DFT results

rhombohedral Ag8OF6 (R-3)
functional: DFT-r2SCAN
nearest neighbours (Ag–F): 2.18 Å
nearest neighbours (Ag–O): 2.25 Å